| Compound | Symmetry | Case | Method | Result |
|---|---|---|---|---|
| BaP4Te2 | Pnma | electron transport | r2SCAN with spin–orbit coupling | highest power factor over relaxation time (300 K) 6.4 ×10¹⁰ W/(m K² s); highest power factor over relaxation time (600 K) 16 ×10¹⁰ W/(m K² s); highest power factor over relaxation time (900 K) 23 ×10¹⁰ W/(m K² s) |
| C6H16Br4N2Pb | P21/c | - | r2SCAN+rVV10 | field gradient Vzz (N) 1.86 ×10²¹ V/m²; field gradient's asymmetry (N) 0.29; quadrupole coupling size (N) 0.921 MHz; highest NQR line (N) 0.756 MHz; field gradient Vzz (Pb) -7.02 ×10²¹ V/m²; field gradient's asymmetry (Pb) 0.60 |
| LiRaBiSe3 | P21/m | - | r2SCAN+rVV10 | mean Bader charge (Li) 0.87 e; mean Bader charge (Ra) 1.50 e; mean Bader charge (Bi) 1.19 e; mean Bader charge (Se) -1.18 e |
| Li2TcF7 | C2/c | - | r2SCAN meta-GGA | energy above hull 29 meV/atom; cohesive energy 4.21 eV/atom; density 3.36 g/cm³ |
| NiAu2F8 | P21/c | at 600 K | r2SCAN+U | lattice thermal conductivity (a) 1.5 W/(m K); lattice thermal conductivity (b) 0.55 W/(m K); lattice thermal conductivity (c) 1.2 W/(m K) |
| Ta2Ni3Si | R-3m | - | r2SCAN meta-GGA | reflectance (450 nm) 52 %; reflectance (550 nm) 52 %; reflectance (633 nm) 55 %; reflectance (650 nm) 57 % |
| Cu2ZnGeTe3S | Cm | - | r2SCAN+rVV10 | permittivity at 633 nm (ε1) 8.8; permittivity at 633 nm (ε2) 4.9 |
| ZnMn3Cr8S16 | R3m | T = 600 K | r2SCAN meta-GGA | lattice thermal conductivity (a) 7.0 W/(m K); lattice thermal conductivity (b) 7.0 W/(m K); lattice thermal conductivity (c) 7.6 W/(m K) |